Calculated properties

Compound & Space group & Theory & Result \\
\hline
BaPdRuO6 & P312 & r²SCAN & spontaneous magnetization 0.17 T; Fermi-level spin polarization 100 % \\
CaCrNpO$_6$ & C2/c, No. 15 & r²SCAN & spontaneous magnetization 0.29 T \\
Ca$_2$LaAlN & P4/mmm, No. 123 & r²SCAN & spontaneous magnetization 0.060 T; Fermi-level spin polarization -51 % \\
Cr$_5$Ir & Cmmm, No. 65 & r²SCAN & spontaneous magnetization 0.44 T; Fermi-level spin polarization 91 % \\
Zr4IrAu & F-43m & r²SCAN & spontaneous magnetization 0.051 T; Fermi-level spin polarization 17 % \\
Sc$_3$Co$_5$B$_2$ & P4/mbm, No. 127 & r²SCAN & spontaneous magnetization 0.021 T; Fermi-level spin polarization -2 % \\
FePd5Cu2 & Fmm2 & r²SCAN & spontaneous magnetization 0.46 T; Fermi-level spin polarization -48 % \\
Eu$_2$PdSi$_3$ & P6/mmm, No. 191 & r²SCAN & spontaneous magnetization 0.63 T; Fermi-level spin polarization 57 % \\
Mn$_4$Al$_{13}$Si$_4$ & F$\bar{4}$3m, No. 216 & r²SCAN & spontaneous magnetization 0.059 T; Fermi-level spin polarization 36 % \\
Zr$_5$Bi$_4$ & I4/m, No. 87 & r²SCAN+rVV10 & spontaneous magnetization 0.13 T; Fermi-level spin polarization -23 % \\
MoP2O7 & C2/c & r²SCAN+U & spontaneous magnetization 0.19 T \\
La$_6$NiGe$_2$S$_{14}$ & P3, No. 143 & r²SCAN & spontaneous magnetization 0.043 T \\